* RbCdBiBr5Cl (P1): DFT-r2SCAN unit-cell volume 339.3 Å³, number of formula units Z 1, volume per atom 37.70 Å³